Formula	Symmetry	Method	Result
Sc2Cr4Fe3C3	C2/c	DFT (r2SCAN)	principal EFG component V_zz at the Sc site 1.54 ×10²¹ V/m²; η_Q(Sc) 0.66; modulus of the scandium nuclear quadrupole coupling e²Qq/h 8.20 MHz; Sc NQR frequency ν_NQR (highest line) 1.68 MHz
In2Se3	R-3c	r2SCAN+rVV10	principal EFG component V_zz at the In site 2.55 ×10²¹ V/m²; η_Q(In) 0.00; modulus of the indium nuclear quadrupole coupling e²Qq/h 47.5 MHz; In NQR frequency ν_NQR (highest line) 7.92 MHz; principal EFG component V_zz at the Se site -11.3 ×10²¹ V/m²; η_Q(Se) 0.65
CuZnP2O7	P-1	r2SCAN+U	principal EFG component V_zz at the Cu site -17.7 ×10²¹ V/m²; η_Q(Cu) 0.12; modulus of the copper nuclear quadrupole coupling e²Qq/h 94.2 MHz; Cu NQR frequency ν_NQR (highest line) 47.2 MHz; principal EFG component V_zz at the Zn site 5.87 ×10²¹ V/m²; η_Q(Zn) 0.45
Sc2Ti2Ge2C	I4/mmm	DFT (r2SCAN)	principal EFG component V_zz at the C site 1.35 ×10²¹ V/m²; η_Q(C) 0.00
Ca2Ni4AlGe3	P-4m2	DFT (r2SCAN)	principal EFG component V_zz at the Ca site 1.02 ×10²¹ V/m²; η_Q(Ca) 0.72; modulus of the calcium nuclear quadrupole coupling e²Qq/h 1.00 MHz; Ca NQR frequency ν_NQR (highest line) 0.203 MHz; principal EFG component V_zz at the Al site -1.54 ×10²¹ V/m²; η_Q(Al) 0.00
SrCa2I6	C2/m	r2SCAN+rVV10	principal EFG component V_zz at the Sr site 1.23 ×10²¹ V/m²; η_Q(Sr) 0.93; modulus of the strontium nuclear quadrupole coupling e²Qq/h 9.04 MHz; Sr NQR frequency ν_NQR (highest line) 1.40 MHz; principal EFG component V_zz at the Ca site 0.32 ×10²¹ V/m²; η_Q(Ca) 0.02
AgScO2	P6_3/mmc	DFT (r2SCAN)	principal EFG component V_zz at the Ag site -19.3 ×10²¹ V/m²; η_Q(Ag) 0.00; principal EFG component V_zz at the Sc site 3.74 ×10²¹ V/m²; η_Q(Sc) 0.00; modulus of the scandium nuclear quadrupole coupling e²Qq/h 19.9 MHz; Sc NQR frequency ν_NQR (highest line) 4.26 MHz
Bi4MgTe7	P-3m1	r2SCAN+rVV10	principal EFG component V_zz at the Mg site 0.135 ×10²¹ V/m²; η_Q(Mg) 0.00; modulus of the magnesium nuclear quadrupole coupling e²Qq/h 0.651 MHz; Mg NQR frequency ν_NQR (highest line) 0.195 MHz
Ba2CoBr6	P21/c	r2SCAN+U+rVV10	principal EFG component V_zz at the Ba site 3.41 ×10²¹ V/m²; η_Q(Ba) 0.86; modulus of the barium nuclear quadrupole coupling e²Qq/h 19.5 MHz; Ba NQR frequency ν_NQR (highest line) 10.9 MHz; principal EFG component V_zz at the Co site 8.07 ×10²¹ V/m²; η_Q(Co) 0.15
AcRhPuO6	P312	r2SCAN+U	principal EFG component V_zz at the Rh site -3.97 ×10²¹ V/m²; η_Q(Rh) 0.00; principal EFG component V_zz at the Ac site -40.0 ×10²¹ V/m²; η_Q(Ac) 0.00; principal EFG component V_zz at the O site 6.78 ×10²¹ V/m²; η_Q(O) 0.79
Y4PdAl	F-43m	DFT (r2SCAN)	principal EFG component V_zz at the Pd site 14.8 ×10²¹ V/m²; η_Q(Pd) 0.00; modulus of the palladium nuclear quadrupole coupling e²Qq/h 237 MHz; Pd NQR frequency ν_NQR (highest line) 71.1 MHz; principal EFG component V_zz at the Al site 1.44 ×10²¹ V/m²; η_Q(Al) 0.00
MnGa2	P4/mmm	DFT (r2SCAN)	principal EFG component V_zz at the Mn site -4.96 ×10²¹ V/m²; η_Q(Mn) 0.00; modulus of the manganese nuclear quadrupole coupling e²Qq/h 39.6 MHz; Mn NQR frequency ν_NQR (highest line) 11.9 MHz; principal EFG component V_zz at the Ga site 15.5 ×10²¹ V/m²; η_Q(Ga) 0.67
Nb2VS6	C2/m	r2SCAN+rVV10	principal EFG component V_zz at the Nb site -5.65 ×10²¹ V/m²; η_Q(Nb) 0.20; modulus of the niobium nuclear quadrupole coupling e²Qq/h 43.7 MHz; Nb NQR frequency ν_NQR (highest line) 7.26 MHz; principal EFG component V_zz at the V site -3.03 ×10²¹ V/m²; η_Q(V) 0.19
CsAgZrTe3	P2_1/m	r2SCAN+rVV10	principal EFG component V_zz at the Zr site -4.74 ×10²¹ V/m²; η_Q(Zr) 0.13; modulus of the zirconium nuclear quadrupole coupling e²Qq/h 20.2 MHz; Zr NQR frequency ν_NQR (highest line) 6.03 MHz
WMo2Se2S4	P-6m2	r2SCAN+rVV10	principal EFG component V_zz at the Se site -6.94 ×10²¹ V/m²; η_Q(Se) 0.00
K2SnSe3	P-1	r2SCAN+rVV10	principal EFG component V_zz at the Sn site -11.8 ×10²¹ V/m²; η_Q(Sn) 0.99